DFT results

- HgBeSe2 (Pna21), Ni on Hg's site: r²SCAN with HSE06 band edges (remark: further charges may be stable) unpaired electrons (charge +1) 3, unpaired electrons (charge 0) 2, unpaired electrons (charge -1) 1
- SrZn2(AsO4)2 (P21/c), N on O's site, site 4e at 0.28 0.63 0.0: r²SCAN with HSE06 band edges unpaired electrons (charge +1) 2, unpaired electrons (charge 0) 1, unpaired electrons (charge -1) 0.00
- BaBe2Si2O7 (Pmn21), Si vacancy: r²SCAN with HSE06 band edges (remark: further charges may be stable) unpaired electrons (charge +2) 0.00, unpaired electrons (charge +1) 1, unpaired electrons (charge 0) 0.00, unpaired electrons (charge -1) 1, unpaired electrons (charge -2) 0.00, unpaired electrons (charge -3) 1
- MgCdO$_2$ (No. 160), point defect v$_{O}$, on the 3a site, fractional coordinates 0, 0, 0.89: r²SCAN with HSE06 band edges (remark: further charges may be stable) unpaired electrons (charge +2) 0.00, unpaired electrons (charge +1) 1, unpaired electrons (charge 0) 0.00
- Cd$_2$ZnSe$_3$ (No. 44), point defect Fe$_{Zn}$: r²SCAN+rVV10 with HSE06 band edges unpaired electrons (charge +1) 5, unpaired electrons (charge 0) 4
- Mg3N2 (Ia-3), V on Mg's site: r²SCAN with HSE06 band edges (remark: further charges may be stable) unpaired electrons (charge +3) 0.00, unpaired electrons (charge +2) 1, unpaired electrons (charge +1) 2
- YBO$_2$Se (No. 36), point defect Se$_{O}$, on the 4a site, fractional coordinates 0, 0.12, 0.52: r²SCAN with HSE06 band edges unpaired electrons (charge +2) 0.00, unpaired electrons (charge +1) 1, unpaired electrons (charge 0) 0.00, unpaired electrons (charge -1) 1
- Ag$_2$SnSeS$_2$ (No. 36), point defect N$_{S}$: r²SCAN+rVV10 with HSE06 band edges unpaired electrons (charge +1) 2, unpaired electrons (charge 0) 1, unpaired electrons (charge -1) 0.00
- 3R-WSe$_2$, point defect v$_{Se}$, on the 3a site, fractional coordinates 0, 0, 0.25: r²SCAN+rVV10 with HSE06 band edges unpaired electrons (charge 0) 0.00, unpaired electrons (charge -1) 1
- Na$_{14}$Mg$_2$Te$_9$ (No. 147), point defect v$_{Mg}$: r²SCAN+rVV10 with HSE06 band edges (remark: further charges may be stable) unpaired electrons (charge +2) 0.00, unpaired electrons (charge -1) 1, unpaired electrons (charge -2) 0.00
- In$_2$O(PO$_4$) (No. 2), point defect v$_{In}$, atomic position 2i: 0.07, 0.29, 0.01: r²SCAN with HSE06 band edges (remark: further charges may be stable) unpaired electrons (charge +1) 0.00, unpaired electrons (charge 0) 1, unpaired electrons (charge -1) 0.00, unpaired electrons (charge -2) 1, unpaired electrons (charge -3) 0.00
- β-Si3N4 (P63/m), B on N's site, site 2c at 1/3 2/3 0.25: r²SCAN with HSE06 band edges unpaired electrons (charge +2) 2, unpaired electrons (charge +1) 1, unpaired electrons (charge 0) 0.00, unpaired electrons (charge -1) 1, unpaired electrons (charge -2) 0.00
- Cu2MgSiSe2S2 (Fmm2), Al on Mg's site: r²SCAN with HSE06 band edges (remark: further charges may be stable) unpaired electrons (charge +1) 0.00, unpaired electrons (charge 0) 1
- BaSi4O9 (P321), N on O's site, site 6g at 0.11 0.79 0.33: r²SCAN with HSE06 band edges (remark: further charges may be stable) unpaired electrons (charge +2) 1, unpaired electrons (charge 0) 1, unpaired electrons (charge -1) 0.00
- Rb4Mg3H10 (Cmce), interstitial Mg: r²SCAN with HSE06 band edges (remark: further charges may be stable) unpaired electrons (charge +2) 0.00, unpaired electrons (charge +1) 1, unpaired electrons (charge 0) 0.00
- yttrium gallium garnet (Y$_3$Ga$_5$O$_{12}$), point defect Ga$_{Y}$: r²SCAN with HSE06 band edges (remark: further charges may be stable) unpaired electrons (charge +1) 1, unpaired electrons (charge 0) 0.00, unpaired electrons (charge -2) 0.00
- ZrSiO$_4$ (No. 141), point defect N$_{O}$: r²SCAN with HSE06 band edges unpaired electrons (charge -1) 0.00
- Cd$_2$OSe (No. 122), point defect Se$_{Cd}$: r²SCAN with HSE06 band edges (remark: further charges may be stable) unpaired electrons (charge +2) 0.00, unpaired electrons (charge +1) 1
- InAl$_2$P$_3$ (No. 9), point defect P$_{Al}$, on the 4a site, fractional coordinates 0.0, 0.42, 1: r²SCAN with HSE06 band edges unpaired electrons (charge +2) 0.00, unpaired electrons (charge +1) 1, unpaired electrons (charge 0) 0.00, unpaired electrons (charge -1) 1
- ilmenite-type ZnSnO$_3$, point defect Al$_{Sn}$: r²SCAN with HSE06 band edges (remark: further charges may be stable) unpaired electrons (charge 0) 1, unpaired electrons (charge -1) 0.00
- YSiSe$_3$ (No. 14), point defect v$_{Si}$: r²SCAN with HSE06 band edges (remark: further charges may be stable) unpaired electrons (charge +1) 1, unpaired electrons (charge 0) 0.00, unpaired electrons (charge -2) 0.00, unpaired electrons (charge -3) 1, unpaired electrons (charge -4) 0.00
- LuNbO4 (P2/c), Lu on Nb's site: r²SCAN with HSE06 band edges unpaired electrons (charge 0) 2, unpaired electrons (charge -1) 1, unpaired electrons (charge -2) 0.00
- CaGeSiO5 (C2/c), Si on Ge's site: r²SCAN with HSE06 band edges unpaired electrons (charge +1) 1, unpaired electrons (charge 0) 0.00
- BaSi(PO$_4$)$_2$ (No. 12), point defect Nb$_{Si}$: r²SCAN with HSE06 band edges unpaired electrons (charge +1) 0.00, unpaired electrons (charge 0) 1, unpaired electrons (charge -1) 2, unpaired electrons (charge -2) 1